First-principles data

At the DFT (r2SCAN) level, GaFeMn$_{2}$ in Imm2, orthorhombic shows a formation energy of -0.12 eV/atom.
According to DFT (r2SCAN), the (023) surface of Sc2TiO5 in Cmcm has a surface energy of 1.05 J/m2.
At the DFT (r2SCAN) level, AlPt$_{7}$Ca$_{2}$As$_{3}$ in I$\bar{4}$m2, tetragonal shows a shear modulus of 44.8 GPa, a Young's modulus of 122 GPa, a Poisson ratio of 0.36, a density of 12.1 g/cm³, a hydrostatic bulk modulus of 146 GPa and a universal anisotropy index of 0.13.
At the DFT (r2SCAN) level, Ti$_{3}$AgSe$_{6}$ in R$\bar{3}$, rhombohedral shows an elastic constant (C11) of 118 GPa, an elastic constant (C12) of 33.1 GPa, an elastic constant (C13) of 21.8 GPa, an elastic constant (C33) of 52.1 GPa, an elastic constant (C44) of 13.1 GPa and an elastic constant (C14) of -0.2 GPa.
At the DFT (r2SCAN) level, Mo$_{3}$Tm$_{2}$Si$_{4}$ in P2$_{1}$/c, monoclinic shows a colour CIELAB (L*) of 75, a colour CIELAB (a*) of 0.00, a colour CIELAB (b*) of 0.00 and a colour CIELAB (C*) of 0.00.
At the DFT (r2SCAN) level, Al$_{5}$Ag$_{3}$Y$_{2}$ in Ibam, orthorhombic shows a permittivity at 633 nm (ε1) of 0.61 and a permittivity at 633 nm (ε2) of 15.
At the r2SCAN+rVV10 level, 2H-MoSe$_{2}$ shows a mean on site force constant (Mo) of 353 N/m and a mean on site force constant (Se) of 188 N/m.
At the hybrid DFT (HSE06) level, OsLiCsH$_{6}$ in Cm, monoclinic shows a calculated least direct gap of 3.00 eV, a calculated band gap with spin-orbit coupling of 2.16 eV and a calculated least direct gap with spin-orbit coupling of 2.88 eV.
At the r2SCAN+rVV10 level, YLaGeCl$_{2}$ in P3m1, trigonal shows an electron density of states mass of 1.1 m_e, an effective density of conduction states at 300 K of 3e+19 per cm³, a distance to the next conduction band of 1.82 eV, a hole mass of 1.5 m_e, a hole density of states mass of 3.2 m_e and an effective density of valence states at 300 K of 1.5e+20 per cm³.
At the DFT (r2SCAN) level, Na$_{3}$AgGeNb$_{2}$TeO$_{12}$ in C2, monoclinic shows a volume of 13.4 Å³/atom.
According to r2SCAN+rVV10, ZnS$_{2}$O$_{6}$Cl$_{2}$ in P$\bar{3}$, trigonal has a volume of 17.9 Å³/atom.
At the rVV10 level, CdDyCsSe$_{3}$ in Cmcm, orthorhombic shows a formation energy of -1.36 eV/atom.